Simulation summary

When triclinic Mn5Na2F12 [P1] is calculated with r²SCAN, the density is 3.49 g/cm³ and the cohesive energy is 4.39 eV/atom.
We ran r2SCAN+rVV10 on PbYO2Br [I4mm] and found that its density is 6.74 g/cm³, its energy above competing phases is 82 meV/atom and its cohesive energy is 5.41 eV/atom.
When Fe3GaAs [P-6m2] is calculated with GGA-PBE, the density is 7.51 g/cm³, the energy above competing phases is 77 meV/atom, the cohesive energy is 4.16 eV/atom and the states at Fermi level is 0.65 per eV per atom.
Measurements on Zn2AsO5H (Pnnm) find a density of 4.435 g/cm³ (adamite, calculated from X-ray cell). We ran r2SCAN+rVV10 on adamite (Zn2AsO5H) and found that its density is 4.51 g/cm³, its energy above competing phases is -14 meV/atom and its cohesive energy is 4.08 eV/atom.